Simulation summary

* Cd1 Cs1 H5 Rb2 (I4/mcm): HSE06 calculated smallest direct gap 3.78 eV, calculated band gap in the presence of spin-orbit coupling 3.78 eV
* Co4 Fe3 V2 (C2/m): r²SCAN+SOC magneto-crystalline anisotropy energy density K_MCA 0.72 MJ/m³, E_MAE 0.053 meV per magnetic atom, μ₀H_a 1.3 T, dimensionless magnetic hardness (κ) 0.71, theoretical (BH)_max 360 kJ/m³, magnetization due to electron spin 1.34 T
* ordered Hf0.5Zr0.5Co2 (F-43m): HSE06 lowest zone-center optical phonon frequency (negative if imaginary) 91.86 cm-1
* Al1 Fe1 O2 Sr6 (Fm-3m), under uniaxial strain of -1.5% in the [111] direction: WC DOS within ~0.2 eV of EF 1.081 states/eV per atom, spin polarization ratio near the Fermi energy -58.40 %, maximum local spin moment 2.747 Bohr magnetons
* Ag4 Cu1 Ir1 (I422), using the Mg4IrCu cell parameters: PET-OMat-S (machine-learned potential) lowest zone-center optical phonon frequency (negative if imaginary) 39.68 cm-1
* CaLaAu3 (Cmcm): r²SCAN ρλ figure of merit along the worst transport axis 19.7 ×10⁻¹⁶ Ω m²
* AmS3 (P21/m): r²SCAN+rVV10 density of states at the Fermi level with spin-orbit coupling 0.39 per eV per atom
* ordered GaAs0.5P0.5 (Pmc21): HSE06 calculated minimum direct band gap 1.714 eV, Hill shear modulus 51.30 GPa, VRH Young's modulus 126.7 GPa, Poisson's ratio (Hill) 0.234, Vickers hardness predicted by an empirical model 7.747 GPa, vL (polycrystal) 5.603 km/s; vs lab value: GaAs0.5P0.5 (alloy, F-43m): smallest direct gap 2.04 eV (polycrystal, 1e+17 carriers per cm³, 300 K, electroreflectance)